| Crystal | Space group | Functional | Result |
|---|---|---|---|
| GdSbI$_{6}$ | C2 | r²SCAN+rVV10 | Gd magnetic moment 7.01 μ_B |
| Ni$_{12}$Y$_{2}$Si$_{7}$ | P$\bar{6}$ | r2SCAN meta-GGA | intensity reflection coefficient at 450 nm 45 %; intensity reflection coefficient at 550 nm 48 %; intensity reflection coefficient at 633 nm 53 %; intensity reflection coefficient at 650 nm 54 % |
| calcite-type InBO3 | R-3c | HSE06 hybrid DFT | phonon thermal conductivity in the direction of highest conductivity at 300 K from HSE06 Boltzmann transport calculations 16.15 W m⁻¹ K⁻¹ |
| Sb$_{4}$O$_{5}$F$_{2}$ | P2$_{1}$/c | r²SCAN+rVV10 | energy above the convex hull 45 meV/atom; cohesive energy E$_{c}$ 4.15 eV per atom; ρ 5.18 g/cm³; ΔE$_{f}$ with SOC -1.661 eV per atom |